DFT results

With DFT (r2SCAN), we obtain for rutile (titania) a volume of the conventional unit cell (Z = 2) of 62.41 Å³. Calculations on GaPRu2 (P2_1) with DFT-PBE yield a volume of the conventional unit cell of 111.8 Å³ and a number of atoms in the cell of 8. Calculations on C2GeInSc4 (P-6m2) with hybrid DFT (HSE06) yield a volume of the conventional unit cell of 140.6 Å³ and a number of atoms in the cell of 8. Calculations on BiNa3O4 (C2/c) with DFT-PBE yield a volume of the conventional unit cell of 433.9 Å³ and a number of formula units Z of 4. Calculations on CRe3 (P6_3/mmc) with DFT (r2SCAN) yield a volume of the conventional unit cell (Z = 2) of 99.28 Å³ and a volume per atom of 12.41 Å³. With SevenNet-l3i5 (machine-learned potential), we obtain for KYIrO4 (I4mm) a volume of the conventional unit cell (14 atoms) of 190.4 Å³ and a volume per atom of 13.60 Å³. Calculations on MgTe3Zr (C2/m) with r2SCAN+rVV10 yield a volume of the conventional unit cell (Z = 4) of 642.8 Å³ and a volume per atom of 32.14 Å³. Calculations on Cd4MgSe8Zn3 (P3m1) with PET-MAD-S 1.6 (machine-learned potential) yield a volume of the conventional unit cell of 419.1 Å³ and a number of atoms in the cell of 16.